{"formula": "orthorhombic Bi2MoO6", "xc": "r²SCAN", "volume of the conventional unit cell [Å³]": 501.8, "number of formula units Z": 4}